First-principles data

Crystal  Space group  Functional  V/N [Å³ per atom]
Ag2HgGeF8  P2/m  r2SCAN meta-GGA  15.3